First-principles data

Np3Si5 (P-62m, hexagonal) was studied in r2SCAN, where its conventional cell volume (Z = 1) equals 159.9 Å³ and its volume per atom equals 19.99 Å³.
BaCaSi (P-62m, hexagonal) was studied in r2SCAN, where its unit-cell volume (Z = 3) equals 298.6 Å³ and its volume per atom equals 33.18 Å³.
inverse spinel magnesium gallate (Imma, orthorhombic) was studied in PBEsol, where its volume of the unit cell equals 284.4 Å³, its number of atoms in the cell equals 28 and its volume per atom equals 10.16 Å³.
Within r2SCAN, B2PbSe4 (P21/c, monoclinic) is found to have a cell volume (28 atoms) of 650.4 Å³.
Within AM05, CdPbS2 (C2/m, monoclinic) is found to have a volume of the conventional unit cell (Z = 6) of 548.3 Å³.
C2LiO6Tl (R-3, rhombohedral) was studied in r2SCAN, where its unit cell volume (hexagonal axes, 30 atoms) equals 310.5 Å³.
Cs4HgP2 (R-3m, rhombohedral) was studied in PBEsol, where its conventional cell volume (hexagonal axes, 21 atoms) equals 901.8 Å³.
BiCaNa (F-43m, cubic) was studied in r2SCAN, where its volume of the unit cell (Z = 4) equals 417.6 Å³.
AgCu3Ga3 (I4mm, tetragonal) was studied in HSE06, where its conventional cell volume equals 204.8 Å³, its number of formula units Z equals 2 and its volume per atom equals 14.63 Å³.
Within PET-MAD-S 1.6 (machine-learned potential), Zn4S2SeTe (I-42m) is found to have a volume of the unit cell (16 atoms) of 359.4 Å³ and a volume per atom of 22.46 Å³.
Within r2SCAN, CuHo2O4 (Cmce, orthorhombic) is found to have a unit cell volume (Z = 4) of 343.6 Å³ and a volume per atom of 12.27 Å³.
Within PBEsol, ordered Zn0.25Hg0.75S0.25Se0.25Te0.5 (Cm, monoclinic) is found to have a conventional cell volume of 461.7 Å³, a number of atoms in the cell of 16 and a volume per atom of 28.86 Å³.
Within revPBE0, BaFLaS2 (P4/nmm, tetragonal) is found to have a cell volume (10 atoms) of 266.6 Å³.
MoNi5Si6 (P4mm, tetragonal) was studied in mBEEF, where its unit cell volume equals 140.4 Å³ and its number of atoms in the cell equals 12.
IrLuSi3 (I4mm, tetragonal) was studied in PET-OMat-S (machine-learned potential), where its cell volume V equals 168.5 Å³ and its number of formula units Z equals 2.
Within r2SCAN, Be2C3Si2 (P-4m2, tetragonal) is found to have a cell volume V of 369.2 Å³ and a number of atoms in the cell of 42.